Computed values

Within GGA-PBEsol, Mg2AuSn [P4/mmm, tetragonal] is found to have a mean Fermi velocity of 10.73 10⁵ m/s, a Drude plasma energy (mean over directions) of 9.121 eV, a Drude plasma energy (in the basal plane) of 9.600 eV, a Drude plasma energy (along c) of 8.079 eV, a resistivity times mean free path, ρλ (mean over directions) of 8.345 10⁻¹⁶ Ω m² and a resistivity times mean free path, ρλ (in the basal plane) of 7.647 10⁻¹⁶ Ω m². Within GGA-PBEsol, Ba3La [Cmmm, orthorhombic] (remark: doubtful) is found to have a mean Fermi velocity of 2.366 10⁵ m/s. Within GGA-PBEsol, ZnIr2Ge [Fm-3m] (remark: doubtful) is found to have a mean Fermi velocity of 3.505 10⁵ m/s. Within LDA, NbZrN2 [P-6m2] (remark: doubtful) is found to have a mean Fermi velocity of 4.266 10⁵ m/s. Within mBEEF, NbVMn2 [Fm-3m, cubic] (remark: doubtful) is found to have a mean Fermi velocity of 4.219 10⁵ m/s. Within r²SCAN+rVV10, L12 VRh3 (+0.8% biaxial strain in the (001) plane) is found to have a mean Fermi velocity of 5.061 10⁵ m/s, an energy relative to the unstrained cell of 2.427 meV/atom and a mean in-plane stress, positive in tension of 3.672 GPa. W3Mn [Fm-3m] was studied in revTPSS (remark: doubtful), where its mean Fermi velocity equals 3.223 10⁵ m/s. ZrTiAu [I4mm, tetragonal] (on the lattice of ZrTiPd) was studied in LDA, where its mean Fermi velocity equals 3.091 10⁵ m/s. Within GGA-PBEsol, L12 Fe3Pt [Pm-3m, cubic] (+1.5% uniaxial strain along [110]) is found to have a mean Fermi velocity of 3.182 10⁵ m/s, a spin polarisation near the Fermi level of -49.02 %, a largest spin moment on one atom of 2.705 μB, an energy relative to the unstrained cell of 1.094 meV/atom and a uniaxial stress, positive in tension of 1.755 GPa. As measured, unstrained Fe3Pt (ordered fcc, Pm-3m) has an ordered moment of 2.7 μB (for Fe). B19 WIr (+1.2% uniaxial strain along [001]) was studied in GGA-PBEsol (remark: doubtful), where its mean Fermi velocity equals 5.382 10⁵ m/s.